Calculated properties

* GaRuMg2 in #194: r²SCAN shear modulus 39.5 GPa, Young's modulus 104 GPa, Poisson ratio 0.31, density 5.20 g/cm³, hydrostatic bulk modulus 87.1 GPa, universal anisotropy index 0.24
* NbTaCuS4 in #156: r2SCAN+rVV10 shear modulus 34.6 GPa, Young's modulus 89.4 GPa, Poisson ratio 0.29, density 6.25 g/cm³, hydrostatic bulk modulus 64.8 GPa
* BaNiC2O6 in #148: r2SCAN+U shear modulus 29.6 GPa, Young's modulus 79.6 GPa, Poisson ratio 0.35, density 4.27 g/cm³, hydrostatic bulk modulus 75.8 GPa, universal anisotropy index 3.6
* Al3ZnTa2 in #194: r²SCAN shear modulus 116 GPa, Young's modulus 282 GPa, Poisson ratio 0.22, density 9.26 g/cm³, hydrostatic bulk modulus 165 GPa, universal anisotropy index 0.01
* Ag2MgSnSe4 in I-4: r2SCAN+rVV10 shear modulus 11.9 GPa, Young's modulus 33.1 GPa, Poisson ratio 0.39, density 5.19 g/cm³, hydrostatic bulk modulus 51.2 GPa, universal anisotropy index 1.0
* Mn3Ir5 in Cmmm: r²SCAN shear modulus 157 GPa, Young's modulus 389 GPa
* Al2ErSi2 in #164: GGA-PBEsol shear modulus 43 GPa, Young's modulus 110 GPa
* L12 AuAg3 in #221: r²SCAN shear modulus 30 GPa, Young's modulus 82 GPa
* NiCr2B2 in #71: r²SCAN shear modulus 175 GPa, Young's modulus 414 GPa, Poisson ratio 0.18, density 6.74 g/cm³, hydrostatic bulk modulus 212 GPa, universal anisotropy index 0.44
* Ba2Mg2Sb2O in P63/mmc: r2SCAN+rVV10 shear modulus 29.1 GPa, Young's modulus 71.9 GPa, Poisson ratio 0.24, density 4.89 g/cm³, hydrostatic bulk modulus 45.2 GPa, universal anisotropy index 0.22
* half-Heusler CoNbSb: r²SCAN shear modulus 58.0 GPa, Young's modulus 156 GPa, Poisson ratio 0.35, density 8.64 g/cm³, hydrostatic bulk modulus 168 GPa, universal anisotropy index 0.30; vs experiment: density 8.866 g/cm³ (half-Heusler, polycrystal, from lattice constant, hot pressed at 1100 C, X-ray density)
* Mg2SrBa in #123: r²SCAN shear modulus 11.5 GPa, Young's modulus 28.5 GPa, Poisson ratio 0.24, density 2.88 g/cm³, hydrostatic bulk modulus 18.2 GPa, universal anisotropy index 2.0
* Zn3Pt2Sc in #191: r²SCAN shear modulus 53.4 GPa, Young's modulus 143 GPa, Poisson ratio 0.34, density 10.8 g/cm³, hydrostatic bulk modulus 145 GPa, universal anisotropy index 0.23
* FeK2F4 in #139: r2SCAN+U shear modulus 20.7 GPa, Young's modulus 54.5 GPa, Poisson ratio 0.31, density 3.11 g/cm³, hydrostatic bulk modulus 48.5 GPa, universal anisotropy index 0.93
* Ti2Ge3 in #64: r²SCAN shear modulus 59.7 GPa, Young's modulus 153 GPa, Poisson ratio 0.28, density 6.21 g/cm³, hydrostatic bulk modulus 116 GPa, universal anisotropy index 0.28
* La2SbAs in R-3m: r2SCAN+rVV10 shear modulus 38.1 GPa, Young's modulus 95.2 GPa, Poisson ratio 0.25, density 6.15 g/cm³, hydrostatic bulk modulus 63.8 GPa, universal anisotropy index 1.1
* RuCuZn4 in C2/m: r²SCAN shear modulus 52.3 GPa, Young's modulus 140 GPa, Poisson ratio 0.34, density 8.93 g/cm³, hydrostatic bulk modulus 145 GPa, universal anisotropy index 2.8
* BiCu4SrP2 in #123: r²SCAN shear modulus 33.7 GPa, Young's modulus 87.1 GPa, Poisson ratio 0.29, density 6.89 g/cm³, hydrostatic bulk modulus 69.6 GPa, universal anisotropy index 0.88
* ScGe3 in #63: GGA-PBEsol shear modulus 60 GPa, Young's modulus 146 GPa
* Ga4ZnRh5 in #123: r²SCAN shear modulus 90.8 GPa, Young's modulus 238 GPa, Poisson ratio 0.31, density 10.6 g/cm³, hydrostatic bulk modulus 209 GPa, universal anisotropy index 0.00
* Nb2Ca2O7 in #4: r²SCAN shear modulus 67.8 GPa, Young's modulus 172 GPa, Poisson ratio 0.27, density 4.49 g/cm³, hydrostatic bulk modulus 121 GPa, universal anisotropy index 0.56; vs experiment: density 4.39 g/cm³
* Ruddlesden–Popper Ru2Sr3O7 in #68: r²SCAN shear modulus 60 GPa
* TiHf3Sb2As2 in #156: r²SCAN shear modulus 64.2 GPa, Young's modulus 163 GPa, Poisson ratio 0.27, density 9.64 g/cm³, hydrostatic bulk modulus 117 GPa, universal anisotropy index 1.1
* VCr2MnTe4 in #2: r²SCAN shear modulus 28 GPa, Young's modulus 71 GPa